* CaYIr3Rh (R3m): DFT (r2SCAN) density of states within about 0.4 eV of the Fermi energy 0.726 states/eV per atom, maximum zone-centre vibrational frequency of the computational cell 233.5 cm-1, CaYIr4–CaYRh4 mixing energy (F-43m endmembers as reference) -8.568 meV atom⁻¹
* V3SiN (#63): DFT (r2SCAN) occupation n_3d per V atom 3.9, band center ε_3d − EF of occupied V states -2.52 eV, occupation n_3p per Si atom 3.0, band center ε_3p − EF of occupied Si states -4.07 eV, occupation n_2p per N atom 4.1, band center ε_2p − EF of occupied N states -6.36 eV